With DFT-PBEsol, we obtain for MnCoNi14 [Amm2] (-3.6% strain along the [010] axis, no transverse cell relaxation) a DOS near E_F (about ±0.4 eV) of 1.439 states/eV per atom, a DOS spin polarization near E_F of -46.10 %, a maximum local spin moment of 2.764 μB, an E_strain of 18.26 meV atom⁻¹ and a σ (uniaxial, tension positive) of -16.52 GPa. Calculations on SrCuBi [P-6m2] with DFT-r2SCAN yield a DOS near E_F (about ±0.2 eV) of 0.218 states/eV per atom and a mean carrier speed at the Fermi energy of 3.717 10⁵ m/s. Calculations on NbW2Al [P4/mmm] with r2SCAN+SOC yield a DOS near E_F (about ±0.4 eV) of 0.642 states/eV per atom. Calculations on Ta4InGaC2 [P-6m2] with DFT-r2SCAN yield a DOS at the Fermi level (SOC included) of 0.43 per eV per atom. Calculations on the (11-20) surface of Cs4Tl2O [R-3m] with DFT-r2SCAN yield an E_vac − E_F of 2.09 eV. Calculations on RbCdAsO4 [P2_1/m] with DFT-r2SCAN yield a m_h at 3° to [100] of 6.6 m_e, a hole eff. mass (b direction) of 10 m_e and a hole effective mass at 3° from the c* axis of 36 m_e. With r2SCAN+rVV10, we obtain for KInO [C2/m] a conduction-band effective mass at 4° from the a axis of 0.37 m_e, an electron effective mass along a direction 4° from the reciprocal axis c* of 0.45 m_e and an effective electron mass in the b direction of 0.61 m_e. With r2SCAN+rVV10, we obtain for Cs3Ce2DyS6 [C2/m] (remark: 4f levels left out) an E_hull of 7 meV atom⁻¹, a crystallographic density D_x of 4.69 g/cc and a total magnetization excluding the 4f moments of dysprosium of 2 μB per formula unit.